Computed values

## columbite-type magnesium metavanadate [Pbcn], interstitial Mg (Mg_{i})
r2SCAN results
binding energy of one added Mg atom: 2.55 eV
voltage for one added Mg atom: 1.28 V
volume that one added Mg atom takes up: 13.4 Å³
change of the cell's net moment with one Mg atom added: 2 μB